DFT results

DFT-r2SCAN gives Fr2TlAlH6 in Fm-3m a r²SCAN energy gap without spin-orbit interaction of 1.46 eV.